DFT results

Compound; Space group; Functional; Result
tetragonal AgCdAlTe3; I-42d; DFT (r2SCAN); "shear modulus 16 GPa; Young modulus 43 GPa"
tetragonal Cu4NiS4; I-42m; DFT (r2SCAN); "shear modulus 30.8 GPa; Young modulus 82.5 GPa; Poisson's ratio 0.34; density 5.02 g/cm³; hydrostatic bulk modulus 86.2 GPa; universal anisotropy index A^U 0.32"
Zr6Pd16Si7; Fm-3m; DFT (r2SCAN); "shear modulus 74 GPa; Young modulus 196 GPa"
tetragonal ordered TiNiCuGa0.5Al0.5; P-4m2; DFT (r2SCAN); "shear modulus 64.2 GPa; Young modulus 171 GPa; Poisson's ratio 0.33; density 7.06 g/cm³; hydrostatic bulk modulus 167 GPa; universal anisotropy index A^U 2.4"
hexagonal VCoIr; P63/mmc; DFT (r2SCAN); "shear modulus 146 GPa; Young modulus 369 GPa; Poisson's ratio 0.27; density 13.4 g/cm³; hydrostatic bulk modulus 263 GPa; universal anisotropy index A^U 0.30"
rhombohedral NiS2O6; R3; r²SCAN+U+rVV10; "shear modulus 18.4 GPa; Young modulus 45.4 GPa; Poisson's ratio 0.23; density 3.23 g/cm³; hydrostatic bulk modulus 25.2 GPa; universal anisotropy index A^U 5.4"
rhombohedral Ni2CuAl4; R-3m; DFT (r2SCAN); "shear modulus 66.1 GPa; Young modulus 171 GPa; Poisson's ratio 0.30; density 5.15 g/cm³; hydrostatic bulk modulus 140 GPa; universal anisotropy index A^U 0.99"
ScSbO3; R3m; DFT (r2SCAN); "shear modulus 36.0 GPa; Young modulus 95.0 GPa; Poisson's ratio 0.32; density 4.82 g/cm³; hydrostatic bulk modulus 81.5 GPa; universal anisotropy index A^U 0.98"
Rh3Te8; R-3; r²SCAN+rVV10; "shear modulus 50 GPa; Young modulus 121 GPa"
Mn6Ni16P7; Fm-3m; DFT (r2SCAN); "shear modulus 101 GPa; Young modulus 258 GPa; Poisson's ratio 0.28; density 7.59 g/cm³; hydrostatic bulk modulus 196 GPa; universal anisotropy index A^U 0.00"
Sc3Ru3Ge2As; P-62m; DFT (r2SCAN); "shear modulus 93.8 GPa; Young modulus 236 GPa; Poisson's ratio 0.26; density 7.50 g/cm³; hydrostatic bulk modulus 162 GPa; universal anisotropy index A^U 0.13"
α-trilithium borate; -; DFT (r2SCAN); "shear modulus 45.2 GPa; Young modulus 114 GPa; Poisson's ratio 0.26; density 2.20 g/cm³; hydrostatic bulk modulus 77.3 GPa; universal anisotropy index A^U 0.98"